DFT (r2SCAN) gives Rh2CaSb2 (space group #12) an average net Bader charge per Ca atom of 1.46 e, an average net Bader charge per Rh atom of -0.75 e and an average net Bader charge per Sb atom of 0.03 e.
r2SCAN+rVV10 gives C14H12Cl2F3NO5 (space group #1) an average net Bader charge per C atom of 0.59 e, an average net Bader charge per H atom of 0.11 e, an average net Bader charge per O atom of -1.18 e, an average net Bader charge per N atom of -1.30 e, an average net Bader charge per Cl atom of -0.21 e and an average net Bader charge per F atom of -0.68 e.
r2SCAN+rVV10 gives Sn2Sr5As6 (space group #55) an average net Bader charge per Sr atom of 1.43 e, an average net Bader charge per Sn atom of 0.60 e and an average net Bader charge per As atom of -1.39 e.
r2SCAN+rVV10 predicts that NiRbPS4 (space group #140) has an average net Bader charge per Rb atom of 0.84 e, an average net Bader charge per Ni atom of 0.59 e, an average net Bader charge per P atom of 1.54 e and an average net Bader charge per S atom of -0.74 e.
r2SCAN+U+rVV10 predicts that CrScBr6 (space group #163) has an average net Bader charge per Sc atom of 1.91 e, an average net Bader charge per Cr atom of 1.49 e and an average net Bader charge per Br atom of -0.57 e.
r2SCAN+rVV10 predicts that Cs5OBrCl2 (space group Immm) has an average net Bader charge per Cs atom of 0.81 e, an average net Bader charge per O atom of -1.47 e, an average net Bader charge per Br atom of -0.85 e and an average net Bader charge per Cl atom of -0.86 e.
DFT (r2SCAN) predicts that Au3Ba4Si20 (space group #223) has an average net Bader charge per Ba atom of 1.36 e, an average net Bader charge per Au atom of -1.17 e and an average net Bader charge per Si atom of -0.10 e.
r2SCAN+rVV10 predicts that Ga2Te2Se (space group #9) has an average net Bader charge per Ga atom of 0.81 e, an average net Bader charge per Te atom of -0.45 e and an average net Bader charge per Se atom of -0.73 e.